| compound | space group | functional | largest spin moment within a sphere [μB] | best other order less best altermagnet [meV per magnetic atom] |
|---|---|---|---|---|
| Pu₂NCl₃ | No. 45 | r2SCAN+U | 4.31 | -9.7 |